[DFT (r2SCAN)] triclinic Zn6VO4(PO4)3 in P1, triclinic: conventional cell volume = 336.4 Å³, number of atoms in the cell = 26
[DFT (r2SCAN)] SrAu2Ge in Cmcm: conventional cell volume = 351.4 Å³, number of atoms in the cell = 16, volume per atom = 21.96 Å³